Calculated properties

With r2SCAN+D4, we obtain for Hf3C2 (P-3m1, trigonal) a volume of the unit cell (5 atoms) of 73.95 Å³.

With PET-MAD-S 1.6 (machine-learned potential), we obtain for zinc-blende TiC (F-43m) a volume of the unit cell (Z = 4) of 104.9 Å³.

Calculations on ordered Sn0.25Ge0.5Si0.25O2 (Cmm2, orthorhombic) with PBEsol yield a volume of the unit cell (24 atoms) of 232.1 Å³ and a volume per atom of 9.669 Å³.

Calculations on sodium iridate (C2/m, monoclinic) with LDA yield a volume of the unit cell (Z = 4) of 257.8 Å³ and a volume per atom of 10.74 Å³.

Calculations on sodium tellurate (Pbam, orthorhombic) with r2SCAN yield a volume of the unit cell of 174.0 Å³ and a number of formula units Z of 2.

Calculations on Li3AgS2 (R-3c, rhombohedral) with PBE yield a volume of the unit cell (hexagonal axes) of 628.2 Å³ and a number of formula units Z of 6.

With PET-OMAD-S (machine-learned potential), we obtain for MgHg2Te3 (I-4m2, tetragonal) a volume of the unit cell of 410.1 Å³ and a number of atoms in the cell of 12.

Calculations on NdCr19O48 (R3, rhombohedral) with r2SCAN+U yield a volume of the unit cell (hexagonal axes) of 3172 Å³ and a number of formula units Z of 3.

With MACE-MPA-0 (machine-learned potential), we obtain for Hg7S2Te5 (R3m, rhombohedral) a volume of the unit cell (hexagonal axes, 42 atoms) of 1440 Å³.

Calculations on Sc2HfS5 (C2/m, monoclinic) with r2SCAN+rVV10 yield a volume of the unit cell (16 atoms) of 351.5 Å³.

With r2SCAN+rVV10, we obtain for RuI2F4 (C2/m, monoclinic) a volume of the unit cell of 269.2 Å³ and a number of atoms in the cell of 14.

With r2SCAN+D4, we obtain for TiGeTe3 (Pnma) a volume of the unit cell (Z = 4) of 591.0 Å³.

Calculations on Ga3NAs2 (P3m1) with PBEsol yield a volume of the unit cell of 112.3 Å³ and a number of atoms in the cell of 6.

Calculations on Sc2VRh5B2 (P4/mbm, tetragonal) with r2SCAN yield a volume of the unit cell of 265.0 Å³ and a number of formula units Z of 2.

Calculations on SbSeO (I4/mmm) with MACE-MPA-0 (machine-learned potential) yield a volume of the unit cell of 240.1 Å³ and a number of formula units Z of 4.

Calculations on Li2TiS3 (Imm2, orthorhombic) with r2SCAN+rVV10 yield a volume of the unit cell (Z = 2) of 196.2 Å³ and a volume per atom of 16.35 Å³.

With PBE+D3(BJ), we obtain for InGaSe2 (P-6m2, hexagonal) a volume of the unit cell of 214.5 Å³ and a number of formula units Z of 2.

Calculations on Cu2BeO3 (Cmc21, orthorhombic) with r2SCAN yield a volume of the unit cell (24 atoms) of 227.3 Å³.

With PBEsol, we obtain for In5P2As2Sb (C2, monoclinic) a volume of the unit cell of 564.1 Å³ and a number of formula units Z of 2.

With MACE-MPA-0 (machine-learned potential), we obtain for PtNiSi2 (Pmc21) a volume of the unit cell (8 atoms) of 109.7 Å³ and a volume per atom of 13.71 Å³.

Calculations on LaPtI (P-3m1) with rev-vdW-DF2 yield a volume of the unit cell (Z = 2) of 198.4 Å³.

Calculations on Tl4InBr5 (I4/m, tetragonal) with HSE06 yield a volume of the unit cell (20 atoms) of 768.2 Å³ and a volume per atom of 38.41 Å³.

Calculations on PtHgSeTe (P4/mmm) with r2SCAN yield a volume of the unit cell (4 atoms) of 89.62 Å³.

Calculations on RbSr2BiO5 (Immm, orthorhombic) with PBEsol yield a volume of the unit cell (Z = 2) of 308.4 Å³.